Computed values

TiTaMo (C2/m) | r2SCAN | L*: 79 | CIELAB a* (+ red, − green): 2 | b* (CIELAB color): 3 | C* (CIELAB color): 3
tetragonal AsPt3Y (I4mm) | r2SCAN | L*: 74 | CIELAB a* (+ red, − green): 4 | b* (CIELAB color): -4 | C* (CIELAB color): 6
Rh5Sn3 (Pbam) | r2SCAN | L*: 81 | CIELAB a* (+ red, − green): -1 | b* (CIELAB color): 5 | C* (CIELAB color): 5
rhombohedral Hf3N8ScZr4 (R-3m) | r2SCAN | L*: 96 | CIELAB a* (+ red, − green): -3 | b* (CIELAB color): 12 | C* (CIELAB color): 12
Y6BSe5 (C2/m) | r2SCAN | L*: 55 | CIELAB a* (+ red, − green): 5 | b* (CIELAB color): 7 | C* (CIELAB color): 9
orthorhombic La2Ni5Si3 (Ibam) | r2SCAN | L*: 77 | CIELAB a* (+ red, − green): 1 | b* (CIELAB color): 7 | C* (CIELAB color): 8
RhIn3 (Cmcm) | r2SCAN | L*: 79 | CIELAB a* (+ red, − green): -1 | b* (CIELAB color): -3 | C* (CIELAB color): 3
cubic CeInPt4 (F-43m) | r2SCAN | L*: 79 | CIELAB a* (+ red, − green): 1 | b* (CIELAB color): -2 | C* (CIELAB color): 2
monoclinic In6IrRh5 (P2/m) | r2SCAN | L*: 75 | CIELAB a* (+ red, − green): 0.00 | b* (CIELAB color): 3 | C* (CIELAB color): 3
tetragonal BaGa2Rh2 (I4/mmm) | r2SCAN | L*: 76 | CIELAB a* (+ red, − green): 5 | b* (CIELAB color): -1 | C* (CIELAB color): 5
tetragonal As2LaPdRh (P4/nmm) | r2SCAN | L*: 67 | CIELAB a* (+ red, − green): 5 | b* (CIELAB color): -4 | C* (CIELAB color): 6
tetragonal As2Ge2NbTi (P4mm) | r2SCAN | L*: 76 | CIELAB a* (+ red, − green): 1 | b* (CIELAB color): -4 | C* (CIELAB color): 4
tetragonal Ag2Au3 (I4/mmm) | r2SCAN | L*: 93 | CIELAB a* (+ red, − green): -3 | b* (CIELAB color): 40 | C* (CIELAB color): 41
monoclinic AlCu8Zn2 (C2/m) | r2SCAN | L*: 90 | CIELAB a* (+ red, − green): 5 | b* (CIELAB color): 31 | C* (CIELAB color): 32
monoclinic La2RhSn2 (C2/m) | r2SCAN | L*: 74 | CIELAB a* (+ red, − green): -2 | b* (CIELAB color): 2 | C* (CIELAB color): 3
Fe5Co3 (P4/mmm) | r2SCAN | L*: 78 | CIELAB a* (+ red, − green): 2 | b* (CIELAB color): 0.00 | C* (CIELAB color): 2